Simulation summary

formula	symmetry	functional	result
LaPt	P63/mmc	r2SCAN+rVV10	unit cell volume 104.8 Å³; number of formula units Z 2
rock-salt VC	Fm-3m	revPBE	unit cell volume 72.46 Å³; number of formula units Z 4
barium molybdenum telluride BaMo3Te3	P63/m, No. 176	r2SCAN	unit cell volume 371.5 Å³; number of formula units Z 2; volume per atom 26.53 Å³
skutterudite iridium triantimonide	-	vdW-DF2	unit cell volume (Z = 8) 917.8 Å³
TaCoGe2Si2	R3m, No. 160	PBE	unit cell volume (hexagonal axes, 18 atoms) 284.1 Å³
barium tin phosphide Ba3Sn2P4	P21/c, No. 14	r2SCAN+rVV10	unit cell volume (36 atoms) 1110 Å³; volume per atom 30.83 Å³
YAP (yttrium monoaluminate)	-	r2SCAN+rVV10	unit cell volume (Z = 4) 202.0 Å³
ordered Cd0.8Zn0.2Se0.6S0.4	Cm, No. 8	PBEsol	unit cell volume 507.0 Å³; number of atoms in the cell 20
ordered MgSnP1.5Sb0.5	C2, No. 5	r2SCAN	unit cell volume 433.1 Å³; number of atoms in the cell 16; volume per atom 27.07 Å³
barium strontium oxide Ba7SrO8	P-6m2, No. 187	rigid-ion Morse (force field)	unit cell volume 326.7 Å³; number of formula units Z 1
tantalum tungsten nitride TaW2N3	R32, No. 155	PBEsol	unit cell volume (hexagonal axes, Z = 3) 184.9 Å³
RbHClF	Ima2	PBEsol	unit cell volume 340.2 Å³; number of atoms in the cell 16